Computed values

According to derived from G0W0 from r2SCAN (with r2SCAN's spin-orbit coupling added), BaMgSbH (P4/nmm, tetragonal) has a calculated absolute difference between the G0W0+SOC band gap and 1.7 eV of 0.04 eV.